[r²SCAN+rVV10] RbSnBr3 in R3c: mh* along the heaviest direction = 0.73 m₀, energy separation between the highest and second-highest valence bands at the VBM k-point = 1.40 eV, minimum interband spacing to the next-higher band over near-edge electron states = 0.00 eV, minimum splitting between the top two valence bands near the VBM = 1.23 eV, larger of the average electron and hole effective masses = 0.89 m₀
[r²SCAN] LiBiO2 in Pccm: mh* along the heaviest direction = 5.62 m₀, energy separation between the highest and second-highest valence bands at the VBM k-point = 0.28 eV, minimum interband spacing to the next-higher band over near-edge electron states = 0.05 eV, minimum splitting between the top two valence bands near the VBM = 0.06 eV, energy of the lowest opposite-spin conduction state above the conduction band minimum = 0.00 eV, absolute VBM offset between spin channels = 0.00 eV
[r²SCAN] O3 Pd1 Sr2 in Immm (remark: or more): mh* along the heaviest direction = 50 m₀
[r²SCAN+rVV10] AgHgGaSe3 in C2: mh* along the heaviest direction = 1.63 m₀, energy separation between the highest and second-highest valence bands at the VBM k-point = 0.32 eV, minimum interband spacing to the next-higher band over near-edge electron states = 1.05 eV, minimum splitting between the top two valence bands near the VBM = 0.17 eV
[r²SCAN+rVV10] Mn4 S1 Se3 in Pmm2: mh* along the heaviest direction = 0.64 m₀, energy separation between the highest and second-highest valence bands at the VBM k-point = 0.02 eV, minimum interband spacing to the next-higher band over near-edge electron states = 0.00 eV, minimum splitting between the top two valence bands near the VBM = 0.02 eV
[r²SCAN+rVV10] gamma-Sr₂GeSe₄: mh* along the heaviest direction = 2.56 m₀, energy separation between the highest and second-highest valence bands at the VBM k-point = 0.12 eV, minimum interband spacing to the next-higher band over near-edge electron states = 0.69 eV, minimum splitting between the top two valence bands near the VBM = 0.00 eV, largest effective mass of either carrier type along any direction = 2.56 m₀
[r²SCAN+rVV10] Ag2 Al1 In1 Te4 in I4̄: mh* along the heaviest direction = 0.67 m₀, energy separation between the highest and second-highest valence bands at the VBM k-point = 0.11 eV, minimum interband spacing to the next-higher band over near-edge electron states = 1.16 eV, minimum splitting between the top two valence bands near the VBM = 0.04 eV, energy of the lowest opposite-spin conduction state above the conduction band minimum = 0.00 eV, absolute VBM offset between spin channels = 0.00 eV
[r²SCAN] beta-LiGaO₂: mh* along the heaviest direction = 4.25 m₀, energy separation between the highest and second-highest valence bands at the VBM k-point = 0.09 eV, minimum interband spacing to the next-higher band over near-edge electron states = 3.13 eV, minimum splitting between the top two valence bands near the VBM = 0.01 eV
[r²SCAN+rVV10] SnI2 in P-3m1: mh* along the heaviest direction = 1.25 m₀, energy separation between the highest and second-highest valence bands at the VBM k-point = 1.42 eV, minimum interband spacing to the next-higher band over near-edge electron states = 0.69 eV, minimum splitting between the top two valence bands near the VBM = 1.30 eV, average in-plane me* = 0.26 m₀
[r²SCAN+rVV10] Cl4 I2 Rb2 Se1 in I4/m: mh* along the heaviest direction = 1.94 m₀, energy separation between the highest and second-highest valence bands at the VBM k-point = 0.80 eV, minimum interband spacing to the next-higher band over near-edge electron states = 1.24 eV, minimum splitting between the top two valence bands near the VBM = 0.00 eV, energy of the lowest opposite-spin conduction state above the conduction band minimum = 0.00 eV, absolute VBM offset between spin channels = 0.00 eV
[r²SCAN+rVV10] Br3 O7 Tl17 in P6₃/mmc: mh* along the heaviest direction = 6.29 m₀, energy separation between the highest and second-highest valence bands at the VBM k-point = 0.02 eV, minimum interband spacing to the next-higher band over near-edge electron states = 0.00 eV, minimum splitting between the top two valence bands near the VBM = 0.00 eV, energy of the lowest opposite-spin conduction state above the conduction band minimum = 0.00 eV, absolute VBM offset between spin channels = 0.00 eV
[r²SCAN+rVV10] BaIn2Te4 in Ama2: mh* along the heaviest direction = 2.28 m₀, energy separation between the highest and second-highest valence bands at the VBM k-point = 0.09 eV, minimum interband spacing to the next-higher band over near-edge electron states = 0.76 eV, minimum splitting between the top two valence bands near the VBM = 0.00 eV
[r²SCAN] FeO2 in Ima2: mh* along the heaviest direction = 5.611 m₀, energy separation between the highest and second-highest valence bands at the VBM k-point = 0.61 eV
[r²SCAN+rVV10] I2 Nb1 O1 in C2: mh* along the heaviest direction = 30.05 m₀, hole density-of-states effective mass = 4.99 m₀, energy separation between the highest and second-highest valence bands at the VBM k-point = 0.22 eV, minimum splitting between the top two valence bands near the VBM = 0.09 eV
[r²SCAN] monoclinic Sr₂CdWO₆: mh* along the heaviest direction = 3.47 m₀, energy separation between the highest and second-highest valence bands at the VBM k-point = 0.04 eV, minimum interband spacing to the next-higher band over near-edge electron states = 0.04 eV, minimum splitting between the top two valence bands near the VBM = 0.00 eV, energy of the lowest opposite-spin conduction state above the conduction band minimum = 0.00 eV, absolute VBM offset between spin channels = 0.00 eV
[r²SCAN] F2 Mn1 Sb2 Sr2 Zn1 in P4̄m2 (remark: or more): mh* along the heaviest direction = 50 m₀